Calculated properties

Compound & Space group & Theory & Result \\
\hline
RbPbCl3 & R-3 & PBEsol & unit cell volume (hexagonal axes) 1064 Å³; number of formula units Z 6 \\
GaAlNi3Ta & P4mm & r2SCAN & unit cell volume (Z = 1) 75.24 Å³; volume per atom 12.54 Å³ \\
Ga7As3PSb3 & P1 & PBE & unit cell volume (Z = 1) 360.1 Å³; volume per atom 25.72 Å³ \\
SnV & I4/mmm & LDA & unit cell volume 145.1 Å³; number of atoms in the cell 8; volume per atom 18.13 Å³ \\
CdZn2MgS2Se2 & Pm & PET-MAD-S 1.6+D3(BJ) (machine-learned potential) & unit cell volume 183.4 Å³; number of formula units Z 1 \\
BaPd2Ag3 & P6/mmm & r2SCAN & unit cell volume 126.1 Å³; number of formula units Z 1; volume per atom 21.02 Å³ \\
Sn2NbZrSe8 & Pm & rev-vdW-DF2 & unit cell volume 308.5 Å³; number of atoms in the cell 12; volume per atom 25.71 Å³ \\
Mo2V2O7 & C2/m & r2SCAN & unit cell volume 271.0 Å³; number of formula units Z 2; volume per atom 12.32 Å³ \\
Cr5NiSe8 & P2/m & r2SCAN & unit cell volume (14 atoms) 273.5 Å³ \\
BaAgP7 & P-1 & r2SCAN & unit cell volume (Z = 2) 499.3 Å³ \\
Y8ON3 & C222 & r2SCAN & unit cell volume 495.9 Å³; number of atoms in the cell 24; volume per atom 20.66 Å³ \\
Ba2TiAs3 & Cmcm & r²SCAN+rVV10 & unit cell volume 678.5 Å³; number of atoms in the cell 24 \\
V4GaSnC2 & P-6m2 & r2SCAN & unit cell volume 100.5 Å³; number of formula units Z 1 \\
Si2O3Cl2 & P321 & BEEF-vdW & unit cell volume (Z = 1) 168.0 Å³; volume per atom 24.00 Å³ \\
tetradymite (Bi2Te2S) & - & r²SCAN+rVV10 & unit cell volume (hexagonal axes, 15 atoms) 478.9 Å³ \\
CdFeSi5 & Ama2 & r2SCAN & unit cell volume (28 atoms) 436.4 Å³ \\